Simulation summary

| Formula | Symmetry | Method | Result |
|---|---|---|---|
| Al3Zr6CN2 | C2/m | HSE12s | conventional cell volume 395.6 Å³; number of atoms in the cell 24; volume per atom 16.48 Å³ |
| Cs2GeO2Se | P21/c | r²SCAN+rVV10 | conventional cell volume 648.0 Å³; number of atoms in the cell 24 |
| AlOs4Zr3 | R-3m | r2SCAN | conventional cell volume (hexagonal axes) 397.7 Å³; number of formula units Z 3 |
| Ag7Ru6Ge2Si3 | P4/mmm | r2SCAN | conventional cell volume 264.2 Å³; number of atoms in the cell 18; volume per atom 14.68 Å³ |
| AuLaS | Cmce | r²SCAN+rVV10 | conventional cell volume 554.4 Å³; number of atoms in the cell 24; volume per atom 23.10 Å³ |
| SnY | Pnma | r2SCAN | conventional cell volume (Z = 4) 220.1 Å³; volume per atom 27.51 Å³ |
| Ir2PdIn2Ga | I4mm | HSE06 | conventional cell volume (24 atoms) 384.1 Å³ |
| Al6Ge5 | R-3c | r2SCAN | conventional cell volume (hexagonal axes, Z = 6) 1323 Å³; volume per atom 20.05 Å³ |
| spinel Ge3N4 | - | PET-MAD-S 1.6 (machine-learned potential) | conventional cell volume 552.6 Å³; number of formula units Z 8 |
| ScZr6TaN8 | Fm-3m | PBEsol | conventional cell volume (Z = 4) 737.3 Å³ |
| Zr4SiGe | I422 | PBEsol | conventional cell volume (12 atoms) 229.8 Å³; volume per atom 19.15 Å³ |
| CrGdO3 | Pnma | r²SCAN+U | conventional cell volume 223.8 Å³; number of atoms in the cell 20 |